Computed values

Ba1 Cd2 (space group P6$_3$/mmc)
functional: r2SCAN
volume of the unit cell: 360.2 Å³
number of atoms in the cell: 12